First-principles data

formula & symmetry & theory & result \\
\hline
orthorhombic magnesium chromium titanium sulfide (MgCrTiS$_4$) & Imma, no. 74 & DFT (r2SCAN) & average volume of magnesium atoms by Bader partitioning 6.4 Å^3; average volume of chromium atoms by Bader partitioning 10.0 Å^3; average volume of titanium atoms by Bader partitioning 9.7 Å^3; average volume of sulfur atoms by Bader partitioning 27.5 Å^3 \\
C6H9N2O5P & Cc & r2SCAN+rVV10 & average volume of carbon atoms by Bader partitioning 9.9 Å^3; average volume of hydrogen atoms by Bader partitioning 3.5 Å^3; average volume of phosphorus atoms by Bader partitioning 2.9 Å^3; average volume of oxygen atoms by Bader partitioning 17.9 Å^3; average volume of nitrogen atoms by Bader partitioning 16.1 Å^3 \\
Rb12KO7 & R-3 & r2SCAN+rVV10 & average volume of rubidium atoms by Bader partitioning 31.4 Å^3; average volume of potassium atoms by Bader partitioning 22.0 Å^3; average volume of oxygen atoms by Bader partitioning 23.2 Å^3 \\
SrAgIn5 & P4/mmm & DFT (r2SCAN) & average volume of strontium atoms by Bader partitioning 19.0 Å^3; average volume of silver atoms by Bader partitioning 22.5 Å^3; average volume of indium atoms by Bader partitioning 28.5 Å^3 \\
Sr2PdCu6Si & R-3m & DFT (r2SCAN) & average volume of strontium atoms by Bader partitioning 20.5 Å^3; average volume of palladium atoms by Bader partitioning 25.5 Å^3; average volume of copper atoms by Bader partitioning 16.9 Å^3; average volume of silicon atoms by Bader partitioning 17.5 Å^3 \\
trigonal cesium potassium gold sulfide (Cs$_3$KAu$_6$S$_5$) & P31m, no. 157 & r2SCAN+rVV10 & average volume of cesium atoms by Bader partitioning 35.8 Å^3; average volume of potassium atoms by Bader partitioning 24.5 Å^3; average volume of gold atoms by Bader partitioning 30.4 Å^3; average volume of sulfur atoms by Bader partitioning 28.9 Å^3 \\
monoclinic Sr$_5$Mg$_4$ intermetallic & C2/m, no. 12 & DFT (r2SCAN) & average volume of strontium atoms by Bader partitioning 29.2 Å^3; average volume of magnesium atoms by Bader partitioning 57.7 Å^3 \\
tetragonal La$_2$MgPd$_5$ intermetallic & I4mm, no. 107 & DFT (r2SCAN) & average volume of lanthanum atoms by Bader partitioning 20.4 Å^3; average volume of magnesium atoms by Bader partitioning 7.3 Å^3; average volume of palladium atoms by Bader partitioning 23.0 Å^3 \\
monoclinic zinc chromium oxide (ZnCrO$_4$) & P2$_1$/c, no. 14 & DFT (r2SCAN) & average volume of zinc atoms by Bader partitioning 9.6 Å^3; average volume of chromium atoms by Bader partitioning 7.0 Å^3; average volume of oxygen atoms by Bader partitioning 14.9 Å^3 \\
orthorhombic Pb$_6$CdTeO$_{10}$ & C222$_1$, no. 20 & DFT (r2SCAN) & average volume of lead atoms by Bader partitioning 23.6 Å^3; average volume of cadmium atoms by Bader partitioning 15.7 Å^3; average volume of tellurium atoms by Bader partitioning 8.8 Å^3; average volume of oxygen atoms by Bader partitioning 14.0 Å^3 \\
MnNb(PO4)2 & P21/m & r2SCAN+U & average volume of manganese atoms by Bader partitioning 10.8 Å^3; average volume of niobium atoms by Bader partitioning 11.0 Å^3; average volume of phosphorus atoms by Bader partitioning 2.8 Å^3; average volume of oxygen atoms by Bader partitioning 15.2 Å^3 \\
monoclinic silver cadmium gallium telluride (AgCdGaTe$_3$) & Cm, no. 8 & r2SCAN+rVV10 & average volume of silver atoms by Bader partitioning 25.2 Å^3; average volume of cadmium atoms by Bader partitioning 24.3 Å^3; average volume of gallium atoms by Bader partitioning 18.5 Å^3; average volume of tellurium atoms by Bader partitioning 40.7 Å^3 \\
monoclinic potassium titanium tin chloride (K$_2$TiSnCl$_8$) & P2/m, no. 10 & r2SCAN+rVV10 & average volume of potassium atoms by Bader partitioning 21.4 Å^3; average volume of titanium atoms by Bader partitioning 8.4 Å^3; average volume of tin atoms by Bader partitioning 22.5 Å^3; average volume of chlorine atoms by Bader partitioning 33.1 Å^3 \\
hexagonal magnesium nickel silicide (MgNi$_3$Si$_2$) & P6/mmm, no. 191 & DFT (r2SCAN) & average volume of magnesium atoms by Bader partitioning 6.0 Å^3; average volume of nickel atoms by Bader partitioning 14.4 Å^3; average volume of silicon atoms by Bader partitioning 13.7 Å^3 \\
cubic cesium magnesium manganese oxide (CsMg$_4$Mn$_6$O$_{15}$) & Im$\bar{3}$m, no. 229 & r2SCAN+U & average volume of cesium atoms by Bader partitioning 30.4 Å^3; average volume of magnesium atoms by Bader partitioning 4.6 Å^3; average volume of manganese atoms by Bader partitioning 7.1 Å^3; average volume of oxygen atoms by Bader partitioning 13.1 Å^3 \\
monoclinic Ba$_3$Zn$_8$Ga$_3$ intermetallic & C2/m, no. 12 & DFT (r2SCAN) & average volume of barium atoms by Bader partitioning 28.4 Å^3; average volume of zinc atoms by Bader partitioning 19.2 Å^3; average volume of gallium atoms by Bader partitioning 25.5 Å^3 \\